According to HSE06, C on the Si site complexed with substitutional vanadium on the Si site in 4H-silicon carbide in P63mc (remark: shallow levels aren't counted) has a maximum stable defect charge q of 1 e and a min. stable charge state of -1 e.
According to r2SCAN, tetragonal Ir3RhCa2As4 in P-4m2 has an average Ca Bader charge of 1.43 e, an average Rh Bader charge of -0.29 e, an average Ir Bader charge of -0.77 e and an average As Bader charge of -0.06 e.